Computed values

CdZnSeTe [P3m1]; PBE; conventional cell volume: 118.0 Å³; number of atoms in the cell: 4
NaSrLaBr<sub>6</sub> [P3]; r2SCAN; unit-cell volume (9 atoms): 264.4 Å³